Computed values

Crystal & Symmetry & Method & Result \\
\hline
Hf4Si5Ge3 & Cm, No. 8 & r2SCAN meta-GGA & unit cell volume 403.3 Å³; number of formula units Z 2; volume per atom 16.81 Å³ \\
InCuCl4 & I-4, No. 82 & r²SCAN+D3(BJ)+SOC & unit cell volume (Z = 2) 305.4 Å³ \\
zinc phosphorus triselenide & R-3, No. 148 & HSE06+D3 & unit cell volume (hexagonal axes, Z = 3) 647.4 Å³; volume per atom 21.58 Å³ \\
lithium iodide & Fm-3m, No. 225 & HSE06 hybrid DFT & unit cell volume (8 atoms) 216.3 Å³ \\
ordered ZnSe0.2S0.8 & I-4, No. 82 & r²SCAN+rVV10 & unit cell volume 398.6 Å³; number of atoms in the cell 20 \\
AgCd3Sc8 & C2/m, No. 12 & r2SCAN meta-GGA & unit cell volume 546.2 Å³; number of atoms in the cell 24 \\
Bi2SbS4 & Imma, No. 74 & PET-OMat-S (machine-learned potential) & unit cell volume 759.4 Å³; number of atoms in the cell 28 \\
ilmenite FeTiO3 & R-3 & PBE+D3 & unit cell volume (hexagonal axes) 308.7 Å³; number of atoms in the cell 30 \\
M-carbon (C) & - & DFT (PBEsol) & unit cell volume (16 atoms) 94.28 Å³ \\
SnSi5 & R32 & DFT (PBEsol) & unit cell volume (hexagonal axes, Z = 6) 790.8 Å³ \\
Sc2LaTe4 & Cmcm, No. 63 & r²SCAN+rVV10 & unit cell volume (28 atoms) 837.5 Å³ \\
NbSi3C4 & R3m, No. 160 & GFN1-xTB (tight binding) & unit cell volume (hexagonal axes) 285.5 Å³; number of atoms in the cell 24; volume per atom 11.90 Å³ \\
barium aluminum niobate & Fm-3m, No. 225 & HSE06 hybrid DFT & unit cell volume 502.4 Å³; number of atoms in the cell 40 \\
V4NbTa & F-43m, No. 216 & r2SCAN meta-GGA & unit cell volume 360.0 Å³; number of formula units Z 4 \\
Ba2NiWO6 & Fm-3m & r²SCAN+U & unit cell volume 528.8 Å³; number of atoms in the cell 40; volume per atom 13.22 Å³ \\
HgLuYO2 & I4mm, No. 107 & HSE06 hybrid DFT & unit cell volume 180.9 Å³; number of atoms in the cell 10 \\
NbPTe & Immm & r²SCAN+rVV10 & unit cell volume 238.6 Å³; number of atoms in the cell 12; volume per atom 19.88 Å³ \\
W & Im-3m & PET-MAD-S 1.6 (machine-learned potential) & unit cell volume (2 atoms) 31.87 Å³ \\
ZnLiNaSe2 & Cm, No. 8 & HSE06 hybrid DFT & unit cell volume (10 atoms) 211.7 Å³ \\
chalcopyrite beryllium silicon nitride & - & DFT (PBEsol) & unit cell volume (Z = 4) 133.4 Å³; volume per atom 8.336 Å³ \\
Pt6ZrSi4 & P-6m2, No. 187 & HSE06 hybrid DFT & unit cell volume (11 atoms) 166.5 Å³; volume per atom 15.14 Å³ \\
Ru2SrO4 & P42/mmc, No. 131 & r2SCAN meta-GGA & unit cell volume (Z = 2) 223.0 Å³ \\
T′-lanthanum cuprate & - & r²SCAN+rVV10 & unit cell volume 198.9 Å³; number of atoms in the cell 14; volume per atom 14.21 Å³ \\
LaRhO3 & Pbcm & HSE06 hybrid DFT & unit cell volume (Z = 8) 491.2 Å³ \\